DFT results

Cd2SeTe (space group P3m1) / SevenNet-0 (machine-learned potential) / unit cell volume (4 atoms) 132.5 Å³
NbV2 (space group Fd-3m) / r²SCAN / cell volume V (24 atoms) 362.2 Å³ / volume per atom 15.09 Å³
B2 MgAg (space group Pm-3m) / SevenNet-l3i5 (machine-learned potential) / unit cell volume 37.12 Å³ / number of atoms in the cell 2
Ag2IBr (space group P4/mmm) / r²SCAN / unit-cell volume 106.7 Å³ / number of formula units Z 1
PdNi3Ge2 (space group P4mm) / PET-OMat-S (machine-learned potential) / unit cell volume 79.16 Å³ / number of atoms in the cell 6
TbIrIn (space group P-62m) / r²SCAN / cell volume V 191.3 Å³ / number of atoms in the cell 9 / volume per atom 21.26 Å³
Bi2MgMnS4Cl2 (space group C2/m) / r²SCAN / cell volume 457.4 Å³ / number of atoms in the cell 20
LaGaAl2O6 (space group R3) / r2SCAN+rVV10 / unit cell volume (hexagonal axes) 310.1 Å³ / number of atoms in the cell 30